First-principles data

At the PBE+D3 level, B2NP (P-6m2) shows a volume of the conventional unit cell (Z = 1) of 50.21 Å³.
At the HSE06+D3(BJ) level, BrCl (bromine monochloride) (Cm) shows a volume of the conventional unit cell (Z = 4) of 262.2 Å³ and a volume per atom of 32.77 Å³.
According to r2SCAN+rVV10, o'-phosphorus pentoxide has a volume of the conventional unit cell (28 atoms) of 317.0 Å³.
At the DFT-PBEsol level, CoPdAu2Ni3 (Imm2) shows a volume of the conventional unit cell of 182.0 Å³ and a number of atoms in the cell of 14.
According to r2SCAN+U, MnP2O6 (manganese(II) metaphosphate) (C2/c) has a volume of the conventional unit cell (36 atoms) of 436.3 Å³ and a volume per atom of 12.12 Å³.
At the r2SCAN+D3(BJ)-ATM level, KHBr2 (C2/c) shows a volume of the conventional unit cell of 485.4 Å³, a number of atoms in the cell of 16 and a volume per atom of 30.34 Å³.
According to DFT (r2SCAN), Ti2Ni2SnSb (R3m) has a volume of the conventional unit cell (hexagonal axes, 18 atoms) of 308.9 Å³.
According to DFT (r2SCAN), Li2RuOsO6 (R3) has a volume of the conventional unit cell (hexagonal axes, 30 atoms) of 290.4 Å³.
At the DFT (r2SCAN) level, HfAg (P4/nmm) shows a volume of the conventional unit cell (Z = 2) of 77.24 Å³ and a volume per atom of 19.31 Å³.
At the rev-vdW-DF2 level, SnGe (P6_3mc) shows a volume of the conventional unit cell of 120.9 Å³ and a number of formula units Z of 2.
At the DFT (r2SCAN) level, Pt3Au5 (R-3m) (remark: doubtful: two programs disagree under PBEsol) shows a volume of the conventional unit cell (hexagonal axes, 24 atoms) of 398.3 Å³ and a volume per atom of 16.60 Å³.
At the DFT-PBE level, Ba2AuBi (Fm-3m) shows a volume of the conventional unit cell of 589.3 Å³ and a number of atoms in the cell of 16.
According to DFT (r2SCAN), VNiAs (Pnma) has a volume of the conventional unit cell (Z = 4) of 158.8 Å³.
At the rev-vdW-DF2 level, CoSbH3 (Cmcm) shows a volume of the conventional unit cell of 215.2 Å³ and a number of atoms in the cell of 20.
At the DFT (r2SCAN) level, Ni2ScO4 (I41/a) shows a volume of the conventional unit cell (28 atoms) of 266.6 Å³.
According to r2SCAN+rVV10, Pb18Ti5TeO36 (Cm) has a volume of the conventional unit cell of 1890 Å³ and a number of formula units Z of 2.